Calculated properties

Q: What does DFT (r2SCAN) give for Y2ZrN3 (P-3m1)?
A: The lowest of the three principal plasma energies is 3.57 eV, the ratio of the second-largest to the largest principal plasma energy is 1, the solar absorptance of a flat surface is 46 %, the visible light transmission (VLT) at 200 nm film thickness is 25 %, the quasi-static Q_LSPR (−ε1/ε2) at 555 nm is 0.00 and the optical reflectivity at a wavelength of 555 nm is 4 %.

Q: What does DFT-PBEsol give for rhombohedral Ca5RhSm2 (#166) (wavelength: 633, thickness: 10)?
A: The lowest of the three principal plasma energies is 2.75 eV, the ratio of the second-largest to the largest principal plasma energy is 0.92, the optical reflectivity at a wavelength of 633 nm is 58 %, the quasi-static Q_LSPR (−ε1/ε2) at 633 nm is 0.67, the L* value is 78 and the CIELAB a* is 2.